{"compound": "MgIrSn", "space_group": "Fddd", "method": "r2SCAN", "formation energy from the elements [eV/atom]": -0.36}